trigonal MnPS3 [P-31m]
functional: r2SCAN+rVV10
n(Mn 3d) per atom summed over filled states: 5.3
centroid of the occupied Mn 3d PDOS (E_VBM = 0): -2.61 eV
n(P 3p) per atom summed over filled states: 2.9
n(S 3p) per atom summed over filled states: 4.6
centroid of the occupied S 3p PDOS (E_VBM = 0): -3.10 eV

monoclinic FeGe2MgO6 [C2/c]
functional: r2SCAN+U
n(Fe 3d) per atom summed over filled states: 6.2
centroid of the occupied Fe 3d PDOS (E_VBM = 0): -3.39 eV
n(Ge 4s) per atom summed over filled states: 0.5
centroid of the occupied Ge 4s PDOS (E_VBM = 0): -9.54 eV
n(Ge 4p) per atom summed over filled states: 1.0
centroid of the occupied Ge 4p PDOS (E_VBM = 0): -6.46 eV

orthorhombic B3NbRu [Cmcm]
functional: DFT (r2SCAN)
n(Nb 4d) per atom summed over filled states: 4.1
centre of gravity of the occupied Nb 4d states with respect to the Fermi energy: -4.37 eV
n(Ru 4d) per atom summed over filled states: 7.1
centre of gravity of the occupied Ru 4d states with respect to the Fermi energy: -3.45 eV
n(B 2p) per atom summed over filled states: 2.5
centre of gravity of the occupied B 2p states with respect to the Fermi energy: -5.79 eV

monoclinic C10H22MgO2 [C2/c]
functional: r2SCAN+rVV10
n(H 1s) per atom summed over filled states: 0.7
centroid of the occupied H 1s PDOS (E_VBM = 0): -6.02 eV
n(C 2p) per atom summed over filled states: 3.1
centroid of the occupied C 2p PDOS (E_VBM = 0): -5.83 eV
n(O 2p) per atom summed over filled states: 4.2
centroid of the occupied O 2p PDOS (E_VBM = 0): -6.40 eV